| Formula | Space group | Case | Method | Mean surface energy [J/m²] | Mean tensile surface stress averaged over directions [N/m] |
|---|---|---|---|---|---|
| AgCu2PS4 | I-42m | (101) surface, ending in half a plane of Ag over S | r²SCAN | 0.37 | -0.5 |
| AgCuZnSiTe4 | I-4 | (101) surface, ending in half a plane of Zn over Te | r²SCAN+rVV10 | 0.46 | 0.0 |
| (011) Co1 Cr1 Fe1 Ge1 surface | Imm2 | terminated by half a layer of Fe over Ge and, on the other side, terminated by half a layer of Fe over Cr | r²SCAN | 2.13 | 1.7 |
| (101) Mn3 Ti5 surface | P4/mmm | terminated by Mn over Mn and Ti and, on the other side, terminated by Mn over Ti | r²SCAN | 1.80 | 1.8 |